DFT results

With PET-OMat-S (machine-learned potential), we obtain for In3Ge [Fm-3m, #225] a conventional cell volume of 411.8 Å³ and a number of atoms in the cell of 16. Calculations on Ag2VPO6 [C2/m, #12] with r²SCAN yield a conventional cell volume (Z = 4) of 488.2 Å³. With GFN1-xTB (tight binding), we obtain for ordered In0.5Al3.5NP3 [Pmm2, #25] a conventional cell volume (16 atoms) of 319.9 Å³ and a volume per atom of 19.99 Å³. Calculations on Cs13Fe17O32 [I-4] with r²SCAN+U yield a conventional cell volume (Z = 2) of 2236 Å³.